When tetragonal BaMg₂Sn₂ (No. 139) is calculated with DFT (r2SCAN), the E_hull is 0.0 meV per atom, the cohesive energy (E_coh) is 2.97 eV per atom, the electronic density of states at the Fermi level N(E_F) is 0.21 per eV per atom, the γ_bare is 2.50 mJ/(mol K²), the D_calc is 4.76 g/cm3 and the E_form (SOC) is -0.582 eV per atom. We ran DFT (r2SCAN) on orthorhombic Ca₂RhGe (No. 38) and found that its E_hull is 90 meV per atom, its cohesive energy (E_coh) is 4.01 eV per atom, its electronic density of states at the Fermi level N(E_F) is 0.52 per eV per atom, its γ_bare is 4.92 mJ/(mol K²) and its D_calc is 4.35 g/cm3. We ran DFT (r2SCAN) on trigonal Hf₂NiCu₃Ga₂ (No. 156) and found that its E_hull is 29 meV per atom, its cohesive energy (E_coh) is 4.74 eV per atom, its electronic density of states at the Fermi level N(E_F) is 0.40 per eV per atom, its γ_bare is 7.44 mJ/(mol K²), its D_calc is 10.56 g/cm3 and its E_form (SOC) is -0.397 eV per atom. When orthorhombic Fe₂Rh₃Pt₃ (No. 47) is calculated with DFT (r2SCAN), the E_hull is 0.0 meV per atom, the cohesive energy (E_coh) is 5.58 eV per atom, the electronic density of states at the Fermi level N(E_F) is 0.57 per eV per atom, the γ_bare is 10.72 mJ/(mol K²), the D_calc is 14.84 g/cm3 and the E_form (SOC) is -0.237 eV per atom. When tetragonal SrY₂Mg (No. 99) is calculated with DFT (r2SCAN), the E_hull is 99 meV per atom, the cohesive energy (E_coh) is 2.89 eV per atom, the electronic density of states at the Fermi level N(E_F) is 0.94 per eV per atom, the γ_bare is 8.88 mJ/(mol K²) and the D_calc is 3.42 g/cm3. When CuInGa (F-43m) is calculated with DFT (r2SCAN), the E_hull is 37 meV per atom, the cohesive energy (E_coh) is 3.10 eV per atom, the electronic density of states at the Fermi level N(E_F) is 0.31 per eV per atom, the γ_bare is 2.19 mJ/(mol K²) and the D_calc is 7.46 g/cm3. When Y3PdAg (P-1) is calculated with DFT (r2SCAN), the E_hull is 91 meV per atom, the cohesive energy (E_coh) is 4.28 eV per atom, the electronic density of states at the Fermi level N(E_F) is 0.86 per eV per atom, the γ_bare is 10.15 mJ/(mol K²) and the D_calc is 6.28 g/cm3. We ran DFT (r2SCAN) on tetragonal SrAg₆Al₂ (No. 123) and found that its E_hull is 64 meV per atom, its cohesive energy (E_coh) is 3.04 eV per atom, its electronic density of states at the Fermi level N(E_F) is 0.38 per eV per atom, its γ_bare is 8.01 mJ/(mol K²) and its D_calc is 7.23 g/cm3.